DFT results

compound, method, result
C(110) [Fd-3m]/BiSe₂(100) [C2/m] junction, r2SCAN+rVV10, shortest distance across 2.02 Å
PtSi(100) [Pnma]/Cu₃AsS₄(010) [Pmn2₁] junction, r2SCAN+rVV10, shortest distance across 2.15 Å; interface dipole -0.307 eV
BiFeO₃(11-20) [R3c]/Si₃N₄(10-10) [P6₃/m] junction, r2SCAN+rVV10, shortest distance across 1.63 Å
SiO₂(10-10) [P3₂21]/ZnPdF₆(01-12) [R-3] junction, r2SCAN+rVV10, shortest distance across 1.60 Å
Ta₃S₂(010) [Aem2]/CdZnTe₂(100) [P-4m2] [zincblende (110)] junction, r2SCAN+rVV10, shortest distance across 2.46 Å; interface dipole 0.204 eV
Cu₃TaS₄(110) [P-43m]/AlGaAs₂(112) [P-4m2] [zincblende (110)] junction, r2SCAN+rVV10, shortest distance across 2.31 Å
TiTc(100) [Pm-3m]/GeTe(100) [Fm-3m] junction, r2SCAN+rVV10, shortest distance across 2.49 Å; interface dipole 0.577 eV
R-3m PtCoO2(0001) on Pnma Sb2S3(101), r2SCAN+rVV10, shortest distance across 2.24 Å; interface dipole -0.65 eV
MoC(10-10) [P-6m2]/BP(100) [F-43m] junction, r2SCAN+rVV10, shortest distance across 1.50 Å; interface dipole 0.505 eV
YB₁₂(111) [Fm-3m]/Ti(0001) [P6₃/mmc] junction, r2SCAN+rVV10, shortest distance across 2.16 Å
Cu₃Sn(001) [Pmmn]/BaCO₃(100) [Pnma] junction, r2SCAN+rVV10, shortest distance across 2.22 Å; interface dipole 1.04 eV
Pt(111) [Fm-3m]/SnO₂(101) [P4₂/mnm] junction, r2SCAN+rVV10, shortest distance across 2.02 Å; interface dipole -0.577 eV
"TiNiSn(100) [F-43m]/ZnGa₂O₄(100) [Fd-3m] junction, fit 2", r2SCAN+rVV10, shortest distance across 1.85 Å; interface dipole -0.672 eV
"Pt(100) [Fm-3m]/NbAs(001) [I4₁md] junction, fit 2", r2SCAN+rVV10, shortest distance across 2.48 Å
LaLuO₃(100) [Pnma]/Pb₂ZrTiO₆(100) [I4mm] [perovskite (110)] junction, r2SCAN+rVV10, shortest distance across 1.96 Å
TaB(010) [Cmcm]/ZnSe(110) [F-43m] junction, r2SCAN+rVV10, shortest distance across 2.61 Å; interface dipole -0.00247 eV
NiB(110) [Cmcm]/YScO₃(001) [Pnma] junction, r2SCAN+rVV10, shortest distance across 1.88 Å; interface dipole 0.05 eV
R-3m Sb(0001) on I4/mmm Sr3Ti2O7(001), r2SCAN+rVV10, shortest distance across 3.47 Å; interface dipole 0.65 eV
RuAl(110) [Pm-3m]/ZrS₃(001) [P2₁/m] junction, r2SCAN+rVV10, shortest distance across 2.32 Å; interface dipole -0.19 eV
ZnGa₂O₄(100) [Fd-3m]/FeAs₂(101) [Pnnm] junction, r2SCAN+rVV10, shortest distance across 1.95 Å; interface dipole 0.900 eV
"P21/m HfSe3(001) on Fd-3m Si(100), fit 4", r2SCAN+rVV10, shortest distance across 2.36 Å
YSi₂(001) [I4₁/amd]/Gd₃BiO₃(100) [C2/m] junction, r2SCAN+rVV10, shortest distance across 2.21 Å; interface dipole 1.66 eV
R-3 ZnPtF6(01-12) on P41212 SiO2(101), r2SCAN+rVV10, shortest distance across 1.58 Å
"Al(111) [Fm-3m]/Zn₂SiO₄(21-31) [R-3] junction, fit 3", r2SCAN+rVV10, shortest distance across 1.81 Å; interface dipole -0.0245 eV
Ta(100) [Im-3m]/BaGeF₆(10-10) [R-3m] junction, r2SCAN+rVV10, shortest distance across 1.93 Å; interface dipole 0.08 eV
"P3121 GaAsO4(0001) on P3121 GaPO4(0001), fit 2", r2SCAN+rVV10, shortest distance across 1.83 Å
Hf₃Si₂(110) [P4/mbm]/ZrO₂(110) [Fm-3m] junction, r2SCAN+rVV10, shortest distance across 1.70 Å; interface dipole 2.26 eV
TiAl(110) [P4/mmm]/MgO(100) [Fm-3m] junction, r2SCAN+rVV10, shortest distance across 2.14 Å; interface dipole 1.82 eV
SnF₄(001) [I4/mmm]/GaAs(100) [F-43m] junction, r2SCAN+rVV10, shortest distance across 1.91 Å; interface dipole 1.72 eV
"NbN(100) [Fm-3m]/AlO₂H(100) [Pnma] junction, fit 2", r2SCAN+rVV10, shortest distance across 1.51 Å; interface dipole 0.355 eV
NbN(100) [Fm-3m]/CdP₂(010) [Pna2₁] junction, r2SCAN+rVV10, shortest distance across 2.49 Å; interface dipole -0.721 eV
Pnma TiSi(001) on P42/m PdS(110), r2SCAN+rVV10, shortest distance across 2.14 Å; interface dipole -1.84 eV